Rb2N3 (Fdd2, #43) by r²SCAN+rVV10 -> energy of formation -0.12 eV/atom
L12-ordered Fe3Pt by B3LYP -> energy of formation -0.24 eV/atom
kotulskite (PdTe) by SCAN+rVV10 -> energy of formation -0.42 eV/atom; vs measured: formation enthalpy = -37.7 kJ/mol (kotulskite, 298.15 K)
Ga3AlAs2P2 (Cmm2) by DFT-r2SCAN -> energy of formation -0.53 eV/atom
Cu2HgAl2S5 (Cm, #8), Cm-ordered, unlike-pair fraction 53% by DFT-r2SCAN (remark: doubtful: it includes the strain energy of another functional's geometry) -> energy of formation -0.74 eV/atom
Na2Tl3PuO6 (C2/m, #12) by r²SCAN+U -> energy of formation -1.68 eV/atom
CuAlOTe (P4/nmm, #129) by r²SCAN+rVV10 -> energy of formation -1.11 eV/atom
Ru3Ir2Cu2 (R-3m, #166) by r²SCAN+rVV10 (remark: doubtful: it includes the strain energy of another functional's geometry) -> energy of formation 0.14 eV/atom
C22H13IO2 (P-1) by r²SCAN+rVV10 -> energy of formation -0.03 eV/atom
ScUSe4 (P2/m, #10) by r²SCAN+rVV10 -> energy of formation -1.55 eV/atom
CaV2O6 (P-31m, #162) by TM -> energy of formation -2.57 eV/atom; vs measured: CaV2O6 (C2/m): formation enthalpy = -2329.3 kJ/mol (single crystal, 298 K)
BaNb2O3(PO4)2 (R-3c, #167) by DFT-r2SCAN -> energy of formation -2.87 eV/atom
SrPd2In5 (Immm, #71) by DFT-r2SCAN -> energy of formation -0.56 eV/atom
La2GaSi (P2_1/m, #11) by DFT-r2SCAN -> energy of formation -0.78 eV/atom
Ti6NbSn (Amm2, #38) by DFT-r2SCAN -> energy of formation -0.13 eV/atom
RbSr3Cu11FeO16 (Cm, #8) by DFT-HSE06 -> energy of formation -1.21 eV/atom